r2SCAN gives Ta3MoC4 (Pm-3m, cubic) a net magnetization of 0.00 μB per atom.

r2SCAN predicts that LiYbGa4 (P-6m2, hexagonal) has a density ρ of 6.93 g/cc, a cohesion energy of 3.02 eV atom⁻¹ and a total density of states (TDOS) at EF of 0.615 per eV per atom.

r2SCAN+rVV10 predicts that Cs2RbBiCl6 (P21/c, monoclinic) has a density ρ of 3.55 g/cc and a cohesion energy of 3.23 eV atom⁻¹.

r2SCAN+rVV10 predicts that Sr3PbSe4 (Pm-3m) has a hole effective mass in the heaviest direction of 0.20 m₀, an energy separation to the next band at the valence band maximum of 1.10 eV, a closest approach in energy of the next band to the lowest conduction band in the vicinity of the CBM of 0.00 eV, a smallest energy separation to the next band among states near the valence band maximum of 0.98 eV, an energy of the lowest opposite-spin conduction state above the conduction band minimum of 0.00 eV and a depth of the highest opposite-spin valence state below the valence band maximum of 0.00 eV.

PBEsol gives SmNiGe (P4/nmm, tetragonal) a cell volume per atom of 18.7 A^3/atom.

HSE06 gives LiLuO2 (Fd-3m) a formation enthalpy of -2.92 eV atom⁻¹.

r2SCAN gives La2Ni2Sn (Cmmm, orthorhombic) a density ρ of 7.45 g/cc, a cohesion energy of 4.60 eV atom⁻¹ and a total density of states (TDOS) at EF of 0.754 per eV per atom.

r2SCAN predicts that LiCu2AuF8 (P-1, triclinic) has a density ρ of 5.45 g/cc and a cohesion energy of 3.51 eV atom⁻¹.